Within DFT (r2SCAN), Pb3(AsO4)2 (C2/c) (spin-unpolarized) is found to have a density of 7.45 g/cm³ and a cohesive energy of 4.29 eV/atom. Experimentally, Pb3(AsO4)2 (phase not stated) has a density of 7.8 g/cm³.
Within DFT (r2SCAN), Cu2SiSe3 (Cc) is found to have a density of 5.25 g/cm³, an energy above competing phases of 19 meV/atom and a cohesive energy of 3.69 eV/atom. When Cu2SiSe3 (Cc) is measured, the density is 5.15 g/cm³ (β, monoclinic).